## zinc blende AlSb
AFQMC on cohesion (against r²SCAN) results
AFQMC correction to the cohesive energy: 0.15 eV per atom